Calculations on LaNiGe2Si in I4mm, no. 107 with PBEsol yield a resistivity times mean free path, ρλ (in the basal plane) of 14.83 10⁻¹⁶ Ω m², a resistivity times mean free path, ρλ (along c) of 44.32 10⁻¹⁶ Ω m², a Poisson's ratio (Hill average) of 0.280, a longitudinal speed of sound in a polycrystal of 5.138 km/s, a transverse speed of sound in a polycrystal of 2.842 km/s and an elastic Debye temperature of 361.8 K.
Calculations on intermetallic Zr2Nb in I4/mmm, no. 139 with BEEF-vdW yield a resistivity times mean free path, ρλ (in the basal plane) of 5.227 10⁻¹⁶ Ω m² and a resistivity times mean free path, ρλ (along c) of 10.95 10⁻¹⁶ Ω m².
Calculations on intermetallic TiW2Ga in P4/mmm, no. 123 with PBEsol yield a resistivity times mean free path, ρλ (in the basal plane) of 10.41 10⁻¹⁶ Ω m² and a resistivity times mean free path, ρλ (along c) of 13.81 10⁻¹⁶ Ω m².
With PBEsol, we obtain for HfCuGa in P-6m2 a resistivity times mean free path, ρλ (in the basal plane) of 25.20 10⁻¹⁶ Ω m², a resistivity times mean free path, ρλ (along c) of 47.46 10⁻¹⁶ Ω m², a Poisson's ratio (Hill average) of 0.252, a longitudinal speed of sound in a polycrystal of 4.803 km/s, a transverse speed of sound in a polycrystal of 2.765 km/s and an elastic Debye temperature of 364.5 K.
Calculations on PdNiSi2 in P4/mmm with r²SCAN yield a resistivity times mean free path, ρλ (in the basal plane) of 10.36 10⁻¹⁶ Ω m² and a resistivity times mean free path, ρλ (along c) of 10.23 10⁻¹⁶ Ω m².
Calculations on TiRuRh2 in P4/mmm (on the lattice of TiRuNi2) with r²SCAN yield a resistivity times mean free path, ρλ (in the basal plane) of 5.375 10⁻¹⁶ Ω m² and a resistivity times mean free path, ρλ (along c) of 5.114 10⁻¹⁶ Ω m².
With PBEsol, we obtain for the calcium ruthenium platinum silicide CaRuPtSi2 in I-4m2, no. 119 a resistivity times mean free path, ρλ (in the basal plane) of 18.36 10⁻¹⁶ Ω m², a resistivity times mean free path, ρλ (along c) of 13.29 10⁻¹⁶ Ω m², a Poisson's ratio (Hill average) of 0.245, a longitudinal speed of sound in a polycrystal of 5.728 km/s, a transverse speed of sound in a polycrystal of 3.330 km/s and an elastic Debye temperature of 431.3 K.